First-principles data

When Al5 Fe1 [I4/mcm, #140] is calculated with r2SCAN, for the best-conducting or the mean polarisation (remark: above a zero of ε1 at 0.54 eV that is too damped to count), the energy of the lowest plasmon for the best-conducting or the mean polarisation is 16.85 eV. When Rh12 Sn7 Sr2 [P-6, #174] is calculated with r2SCAN, for the best-conducting or the mean polarisation (remark: above a zero of ε1 at 0.60 eV that is too damped to count), the energy of the lowest plasmon for the best-conducting or the mean polarisation is 13.49 eV. When Cu1 Pd3 Zn5 [P-31m, #162] is calculated with r2SCAN, for the best-conducting or the mean polarisation (remark: above a zero of ε1 at 3.16 eV that is too damped to count), the energy of the lowest plasmon for the best-conducting or the mean polarisation is 13.55 eV. We ran r2SCAN, for the best-conducting or the mean polarisation on half-Heusler NiZnSb (remark: above a zero of ε1 at 1.66 eV that is too damped to count) and found that its energy of the lowest plasmon for the best-conducting or the mean polarisation is 15.82 eV.